PET-OMat-S (machine-learned potential) gives ScNbSn4 (space group F222) a unit-cell volume of 537.5 Å³, a number of atoms in the cell of 24 and a volume per atom of 22.40 Å³.
DFT (LDA) predicts that PbMgS2 (space group R3m) has a unit-cell volume (hexagonal axes) of 330.5 Å³ and a number of atoms in the cell of 12.
DFT-PBEsol predicts that ScTaP2 (space group P4/mmm) has a unit-cell volume of 65.97 Å³, a number of atoms in the cell of 4 and a volume per atom of 16.49 Å³.
DFT-PBEsol predicts that V3MnIr4 (space group Cmmm) has a unit-cell volume (Z = 2) of 212.5 Å³.
DFT-HSE06 gives Sr2CaTe3 (space group P-3m1) a unit-cell volume (6 atoms) of 214.9 Å³.
DFT (LDA) gives YBiGaN3 (space group P3m1) a unit-cell volume of 78.48 Å³, a number of formula units Z of 1 and a volume per atom of 13.08 Å³.
rev-vdW-DF2 predicts that Si2GeSb3Te9 (space group Cm) has a unit-cell volume (30 atoms) of 884.4 Å³ and a volume per atom of 29.48 Å³.
PBE+U predicts that NiMnF6 (space group R-3) has a unit-cell volume (hexagonal axes, Z = 3) of 301.2 Å³.
DFT-HSE06 predicts that GeTaSi2C3Sn (space group Cm) has a unit-cell volume (Z = 2) of 242.8 Å³.
HSE06+D3 gives C2HCl5 (space group Pnma) a unit-cell volume of 731.5 Å³ and a number of formula units Z of 4.
RPBE predicts that LaFe2Si2 (space group I4/mmm) has a unit-cell volume of 166.5 Å³, a number of formula units Z of 2 and a volume per atom of 16.65 Å³.
r²SCAN+rVV10 predicts that Na2S3 (space group C2) has a unit-cell volume of 648.9 Å³ and a number of formula units Z of 6.
DFT-PBEsol gives K2AgTaS4 (space group Fddd) a unit-cell volume of 1715 Å³ and a number of atoms in the cell of 64.
DFT-PBE gives Sc2MgGa2 (space group P4/mbm) a unit-cell volume of 201.4 Å³, a number of atoms in the cell of 10 and a volume per atom of 20.14 Å³.
PET-OMat-S (machine-learned potential) gives Cd3S2Se (space group C2/c) a unit-cell volume of 523.5 Å³ and a number of formula units Z of 4.
DFT-PBEsol gives Cd3Zn3S2Te4 (space group Pm) a unit-cell volume of 332.8 Å³ and a number of atoms in the cell of 12.
r²SCAN+rVV10 gives Na5Tm4Si4O16F (space group I-4) a unit-cell volume (60 atoms) of 688.8 Å³.
PET-OMAD-S (machine-learned potential) predicts that Sr3Ga2SnGe (space group Imm2) has a unit-cell volume (14 atoms) of 397.1 Å³.
DFT-r2SCAN predicts that WSn (space group P2_13) has a unit-cell volume (8 atoms) of 147.7 Å³.
DFT-PBEsol predicts that CuIn (space group P3m1) has a unit-cell volume (4 atoms) of 71.76 Å³.
DFT (LDA) gives Heusler HfCo2Sn (space group Fm-3m) (remark: doubtful) a unit-cell volume (Z = 4) of 226.5 Å³.
DFT-HSE06 gives Sc3N2S (space group Immm) a unit-cell volume of 159.8 Å³ and a number of formula units Z of 2.
DFT-HSE06 predicts that PdCuO2 (space group R-3m) has a unit-cell volume (hexagonal axes) of 133.4 Å³, a number of atoms in the cell of 12 and a volume per atom of 11.12 Å³.
rev-vdW-DF2 predicts that Ag3CuS2 (space group I4_1/amd) has a unit-cell volume of 859.2 Å³ and a number of formula units Z of 8.
r²SCAN+rVV10 predicts that CsFeSe2 (space group Immm) has a unit-cell volume (16 atoms) of 501.6 Å³ and a volume per atom of 31.35 Å³.
GFN1-xTB (tight binding) predicts that wurtzite InAs has a unit-cell volume (4 atoms) of 112.4 Å³.
DFT-PBE predicts that TlNbO4 (space group Cmmm) has a unit-cell volume (Z = 2) of 166.2 Å³ and a volume per atom of 13.85 Å³.
DFT-r2SCAN gives Fe3NiP8 (space group P2/m) a unit-cell volume (12 atoms) of 154.3 Å³ and a volume per atom of 12.86 Å³.
DFT-PBEsol predicts that Co3PtPd8Ni4 (space group R3m) has a unit-cell volume (hexagonal axes, Z = 3) of 624.1 Å³.
PET-OMAD-S (machine-learned potential) predicts that NbWS4 (space group Cmmm) has a unit-cell volume of 225.2 Å³ and a number of atoms in the cell of 12.
PBEsol+D3(BJ) predicts that ordered Ga0.5Al0.5P (space group R3m) has a unit-cell volume (hexagonal axes, 12 atoms) of 241.2 Å³.
DFT-HSE06 predicts that HfWN (space group P4/nmm) has a unit-cell volume of 79.05 Å³ and a number of atoms in the cell of 6.